DFT results

compound, symmetry, theory, result
Mg4Au4GaHg3, P-43m, AM05, unit-cell volume 261.4 Å³; number of formula units Z 1
Ca₄Se₃, R-3m, r2SCAN+rVV10, "volume of the conventional unit cell (hexagonal axes, 21 atoms) 601.0 Å³"
Sc₅Ag₄Zn, P4/mmm, PET-OMAD-S (machine-learned potential), conventional cell volume 190.4 Å³; number of atoms in the cell 10
Ni₃Pt₂Cu₃, Pmmm, DFT (r2SCAN), unit cell volume 97.52 Å³; number of formula units Z 1